r2SCAN predicts that hexagonal La₆CoZn₂ in #189 has a ρλ figure of merit along the worst transport axis of 32.2 ×10⁻¹⁶ Ω m². r2SCAN predicts that hexagonal GdAu₂Zn₃ in #191 has a ρλ figure of merit along the worst transport axis of 16.4 ×10⁻¹⁶ Ω m² and a spin polarization P of the electric current of -24 %. r2SCAN gives monoclinic HfZr₂Co₂Pd₂As₄ in #6 a ρλ figure of merit along the worst transport axis of 101 ×10⁻¹⁶ Ω m². r2SCAN predicts that orthorhombic YMn₃Ni₂ in #65 has a ρλ figure of merit along the worst transport axis of 28.0 ×10⁻¹⁶ Ω m². r2SCAN predicts that orthorhombic WMo₂Cr₃ in #65 has a ρλ figure of merit along the worst transport axis of 10.2 ×10⁻¹⁶ Ω m² and a spin polarization P of the electric current of -25 %. r2SCAN predicts that orthorhombic Pd₅Sn₂ in #66 has a ρλ figure of merit along the worst transport axis of 21.5 ×10⁻¹⁶ Ω m². r2SCAN predicts that rhombohedral La₂Mn₂Co₁₅ in #166 has a ρλ figure of merit along the worst transport axis of 21.9 ×10⁻¹⁶ Ω m² and a spin polarization P of the electric current of 81 %. r2SCAN predicts that tetragonal La₃YIn₁₂ in #123 has a ρλ figure of merit along the worst transport axis of 13.9 ×10⁻¹⁶ Ω m². r2SCAN predicts that monoclinic Mg₁₂Zn₂In₅ in #12 has a ρλ figure of merit along the worst transport axis of 23.0 ×10⁻¹⁶ Ω m². r2SCAN predicts that tetragonal ordered Cu₃Ge₀.₅Si₀.₅ in #123 has a ρλ figure of merit along the worst transport axis of 8.45 ×10⁻¹⁶ Ω m². r2SCAN predicts that tetragonal AuZnIn₄ in #123 has a ρλ figure of merit along the worst transport axis of 12.3 ×10⁻¹⁶ Ω m². r2SCAN gives tetragonal Mg₄IrIn₃ in #123 a ρλ figure of merit along the worst transport axis of 12.7 ×10⁻¹⁶ Ω m². r2SCAN gives tetragonal TiMnCo₂Ir₂Ga₂ in #115 a ρλ figure of merit along the worst transport axis of 44.6 ×10⁻¹⁶ Ω m² and a spin polarization P of the electric current of 60 %. r2SCAN gives tetragonal CaPtGeSi₂ in #107 a ρλ figure of merit along the worst transport axis of 20.1 ×10⁻¹⁶ Ω m². r2SCAN gives orthorhombic Pd₄Cu₃Sb in #51 a ρλ figure of merit along the worst transport axis of 17.1 ×10⁻¹⁶ Ω m². r2SCAN gives orthorhombic TiWTc in #63 a ρλ figure of merit along the worst transport axis of 20.1 ×10⁻¹⁶ Ω m².